{"compound": "RaCu3O4", "space_group": "No. 65", "method": "r2SCAN+U", "unit cell volume [Å³]": 253.3, "number of atoms in the cell": 16}
{"compound": "TiBr2", "space_group": "Cm", "method": "PET-OMat-S+D3(BJ) (machine-learned potential)", "unit-cell volume [Å³]": 133.9, "number of atoms in the cell": 6}
{"compound": "KBaSb", "space_group": "F-43m", "method": "r2SCAN+rVV10", "volume of the unit cell [Å³]": 550.3, "number of formula units Z": 4}
{"compound": "Ti4Ru3Cu3", "space_group": "No. 123", "method": "r²SCAN", "conventional cell volume (Z = 1) [Å³]": 138.2}
{"compound": "TiCo6Al5", "space_group": "Cmmm", "method": "EAM (force field)", "cell volume (Z = 2) [Å³]": 319.9, "volume per atom [Å³]": 13.33}
{"compound": "NiPt2B3", "space_group": "No. 12", "method": "r²SCAN", "unit cell volume (24 atoms) [Å³]": 255.4, "volume per atom [Å³]": 10.64}
{"compound": "VCoSi", "space_group": "F-43m", "method": "PET-OMat-S (machine-learned potential)", "unit cell volume (12 atoms) [Å³]": 159.3, "volume per atom [Å³]": 13.27}
{"compound": "A15 Nb3Ge", "method": "revPBE+D3", "unit-cell volume (Z = 2) [Å³]": 129.8, "volume per atom [Å³]": 16.23}
{"compound": "Na2HgGeS4", "space_group": "No. 42", "method": "PET-MAD-S 1.6 (machine-learned potential)", "unit-cell volume [Å³]": 807.6, "number of formula units Z": 4}
{"compound": "Hf4Sn2SiGeO16", "space_group": "No. 115", "method": "SevenNet-l3i5 (machine-learned potential)", "unit cell volume [Å³]": 297.2, "number of formula units Z": 1}
{"compound": "LiNbIrAl", "space_group": "No. 216", "method": "HSE", "cell volume (16 atoms) [Å³]": 228.3}
{"compound": "Li3Rh", "space_group": "No. 194", "method": "r²SCAN", "unit-cell volume [Å³]": 120.4, "number of atoms in the cell": 8}